DFT results

At the r2SCAN+U level, Ce4UO10 (#87) shows an electronic density of states at the Fermi level N(EF) of 0.51 per eV per atom.
According to r2SCAN meta-GGA, CaIrGa3 (#107) has a reflectance at a wavelength of 450 nm of 54 %, a reflectance at a wavelength of 550 nm of 69 %, a reflectance at a wavelength of 633 nm of 71 % and a reflectance at a wavelength of 650 nm of 71 %.
According to r2SCAN meta-GGA, a (11-21)-oriented YCo3Ni2 surface (#191) has a surface energy γ of 2.02 J/m2.
At the r2SCAN meta-GGA level, Sc3Au (#71) shows a spectral extent of optical hyperbolicity of 0.00 eV and a mean interband ε″ (800–2500 nm) of 35.
According to DFT (PBEsol), A15 V3Pd has a bulk elastic modulus of 216 GPa.
According to r2SCAN+rVV10, SbTeSe4 (#10) has a Sb-site Vzz of 2.02 ×10²¹ V/m², a Sb quadrupolar asymmetry parameter ηQ of 0.63, a magnitude of e²qQ/h at the Sb site of 26.5 MHz, a maximum antimony nuclear quadrupole resonance (NQR) frequency of 7.45 MHz, a Te-site Vzz of 3.59 ×10²¹ V/m² and a Te quadrupolar asymmetry parameter ηQ of 0.15.
At the HISS level, GeSe (#194) (+2.4% biaxial strain in the (10-10) plane, other dimensions held) shows an electronic DOS in a window of about ±0.2 eV centered on the Fermi energy of 0.023 states/eV per atom, an elastic strain energy of 11.46 meV atom⁻¹ and a ⟨σ∥⟩ (tension positive) of 3.244 GPa.
According to PET-OMAD-S (machine-learned potential), Zr2InAlC (#123) has a wavenumber of the lowest-lying optical phonon at the Brillouin zone centre (negative if imaginary) of 118.1 cm⁻¹.
According to optB88-vdW, Cr2GeC MAX phase (P63/mmc) has a cell length a of 2.958 angstrom and a lattice parameter c of 11.935 angstrom. Experiment gives it a = 2.954, c = 12.08 Å (MAX phase).
According to r2SCAN meta-GGA, a sulfur-on-arsenic substitution (site 3 of 8) in ordered In0.625Al0.375As (#160) (1 in 24) has an energy of substitution of 0.55 eV.
According to r2SCAN meta-GGA, Cs2B2S3O13 (#14) has a hole mass parallel to the c-axis of 6.5 m_e.
According to r2SCAN+rVV10, amorphous C35B30N19Si16 at 2.620 g/cm³ (remark: a learned potential made the glass; this method failed its lab check; its conductivities tend to be low) has an Allen–Feldman (AF) thermal conductivity at T = 300 K of 1.45 W/m·K and a thermal diffusivity a (T = 300 K) of 0.680 mm²/s.
According to r2SCAN meta-GGA, NaNiUS3 (#63) has a mean Bader basin volume V_Bader of Na of 9.9 Å^3, a mean Bader basin volume V_Bader of Ni of 12.7 Å^3, a mean Bader basin volume V_Bader of U of 18.8 Å^3 and a mean Bader basin volume V_Bader of S of 27.8 Å^3.
At the r2SCAN meta-GGA level, a (211)-oriented A15 V3Ge surface shows an electron work function of 3.99 eV.
At the r2SCAN + SOC level, holes in C16H16CdN6O8 (P-1) (remark: The holes are so heavy that they may hop rather than move in bands, which the calculation assumes) shows a (PF/τ)_max (300 K) of 1.3 ×10¹⁰ W/(m K² s), a (PF/τ)_max (600 K) of 2.5 ×10¹⁰ W/(m K² s) and a (PF/τ)_max (900 K) of 3.0 ×10¹⁰ W/(m K² s).
At the r2SCAN + SOC level, p-type conduction in fluor-topaz (Al2SiO4F2) shows an absolute Seebeck coefficient S(T = 900 K) at doping level N = 1e+18 cm⁻³ of 773 uV/K, an absolute Seebeck coefficient S(T = 900 K) at doping level N = 1e+19 cm⁻³ of 575 uV/K, an absolute Seebeck coefficient S(T = 900 K) at doping level N = 1e+20 cm⁻³ of 377 uV/K and an absolute Seebeck coefficient S(T = 900 K) at doping level N = 1e+21 cm⁻³ of 185 uV/K.
At the DFT (PBEsol) level, Ba5SrLu4O10Te2 (#107) shows an enthalpy of formation of -2.99 eV per atom.
According to HSE06 + SOC, CB electrons in ilmenite-type MgSnO3 (#148) has an absolute Seebeck coefficient S(T = 300 K) at doping level N = 1e+18 cm⁻³ of -348 uV/K, an absolute Seebeck coefficient S(T = 300 K) at doping level N = 1e+19 cm⁻³ of -163 uV/K and an absolute Seebeck coefficient S(T = 300 K) at doping level N = 1e+20 cm⁻³ of -46 uV/K.
At the r2SCAN meta-GGA level, Rh4AsP (P4/mmm) shows a mean atomic volume of 14.7 Å3/atom.
According to r2SCAN+rVV10, HgCd5Br12 (#12) has an enthalpy of formation of -0.96 eV per atom.
At the r2SCAN meta-GGA level, Sr2Zn3 (#71) (remark: metallic, and in good metals electrons carry most of the heat) shows a ratio of bulk modulus to shear modulus of 2.00, a longitudinal wave speed cL of 3.38 km s⁻¹, a transverse sound velocity of 1.85 km s⁻¹, a Debye-averaged speed of sound of 2.07 km s⁻¹, a Debye temperature TD of 207 K and a minimal lattice thermal conductivity (k_min) of 0.45 W/m·K.
According to r2SCAN meta-GGA, CaPt2Sb2 (P21/m) has a Re εr at 633 nm wavelength of -4.9 and an imaginary permittivity ε″ at 633 nm of 12.
According to DFT (PBEsol), HfIrCu (Cmcm) (+0.8% biaxial strain in the (010) plane) has a calculated band gap Eg of 0.00 eV.
At the vdW-DF-cx level, Li2CdSiSe4 (#82) shows a calculated band gap Eg of 2.40 eV.
According to r2SCAN meta-GGA, SrCu4Al4 (#87) has a per-atom electron population of the occupied Cu(3d) states of 9.7, an occupied Cu 3d band centre relative to EF of -3.81 eV, a per-atom electron population of the occupied Al(3p) states of 2.7 and an occupied Al 3p band centre relative to EF of -3.64 eV.
According to r2SCAN shifted to the HSE06 gap, tetragonal LiYbF4 has a photon energy hν at the 1 per micron onset of direct absorption of 6.73 eV, a calculated absorption edge offset above Eg of 0.03 eV, a photon energy hν at the 10 per micron onset of direct absorption of 8.52 eV, an absorption coefficient at 589 nm from direct transitions of 0.00 per μm and an ideal PCE at 0.5 μm absorber thickness (direct transitions only) of 0.0 %.
At the r2SCAN meta-GGA level, BaNiZnGa2 (#123) shows a Ba 5d PDOS at EF (states/eV/Ba atom) of 0.53, a Ni 3d PDOS at EF (states/eV/Ni atom) of 0.39, a Zn 3d PDOS at EF (states/eV/Zn atom) of 0.005, a Ga 4s PDOS at EF (states/eV/Ga atom) of 0.020 and a Ga 4p PDOS at EF (states/eV/Ga atom) of 0.34.
According to r2SCAN meta-GGA, SrCaPd4Sn2 (#187) has a Bader partial charge averaged over Sr sites of 1.41 e, a Bader partial charge averaged over Ca sites of 1.42 e, a Bader partial charge averaged over Pd sites of -0.79 e and a Bader partial charge averaged over Sn sites of 0.17 e.
At the r2SCAN meta-GGA level, Zr2V2FeCo (#38) shows a maximum ρλ over the transport axes of 46.8 ×10⁻¹⁶ Ω m².
At the r2SCAN meta-GGA level, Ni21Pt2B6 (#225) shows a shortest Ni–B bond length of 2.06 angstrom, a shortest Ni–Ni distance of 2.39 angstrom and a shortest Ni–Pt bond length of 2.43 angstrom.
According to r2SCAN+rVV10, single-layer SnSe on a TaC(100) electrode (remark: the sheet didn't stay whole) has an unrelaxed W_sep of 0.811 J/m2, an interface distance d of 2.93 angstrom, a work function Φ of the contact of 3.63 eV and a change in E_vac after adding the 2D layer of 0.0862 eV.
According to DFT (PBEsol), Ca6SnSiO2 (#123) has an isotropic shear modulus μ (Hill approximation) of 51.40 GPa, an aggregate Young's modulus Y (VRH) of 121.0 GPa, an elastic stiffness coefficient c11 of 132.8 GPa, an elastic stiffness coefficient c12 of 24.99 GPa, an elastic stiffness coefficient c13 of 29.73 GPa and an elastic stiffness coefficient c33 of 128.3 GPa.